When HfPd6Al [P4/mmm] is calculated with r²SCAN (remark: metallic, and in good metals electrons carry most of the heat), the bulk over shear modulus is 2.97, the longitudinal sound speed is 4.85 km/s, the transverse sound speed is 2.34 km/s, the mean sound speed is 2.63 km/s, the Debye temperature is 316 K and the minimum lattice thermal conductivity is 0.86 W/(m K).

We ran r²SCAN on Ba2Mg4Sn3Sb [P-4m2] (remark: metallic, and in good metals electrons carry most of the heat) and found that its bulk over shear modulus is 1.67, its longitudinal sound speed is 3.91 km/s, its transverse sound speed is 2.26 km/s, its mean sound speed is 2.51 km/s, its Debye temperature is 242 K and its minimum lattice thermal conductivity is 0.49 W/(m K).

When BaZnOSe [Cmcm] is calculated with r²SCAN, the bulk over shear modulus is 1.67, the longitudinal sound speed is 4.23 km/s, the transverse sound speed is 2.44 km/s, the mean sound speed is 2.71 km/s, the Debye temperature is 293 K and the minimum lattice thermal conductivity is 0.67 W/(m K).

When MgTiRhZn [P4mm] is calculated with r²SCAN (remark: metallic, and in good metals electrons carry most of the heat), the bulk over shear modulus is 1.66, the longitudinal sound speed is 5.28 km/s, the transverse sound speed is 3.05 km/s, the mean sound speed is 3.38 km/s, the Debye temperature is 402 K and the minimum lattice thermal conductivity is 1.0 W/(m K).